DFT results

When PtSeO4 (space group C2/c) is calculated with DFT (r2SCAN), the total spin moment is 0.00 μB per formula unit.
We ran r²SCAN+rVV10 on ScMoO2 (space group P2/c) and found that its magnetic moment is 0.00 μB per formula unit.
We ran DFT (r2SCAN) on Sr3ZrSe5 (space group P-6m2) and found that its total magnetic moment per formula unit is 0.00 μB.
When FeCo2In2Ga2 (space group Fmmm) is calculated with DFT-PBEsol (remark: doubtful), the net moment is 0.27 μB/formula unit.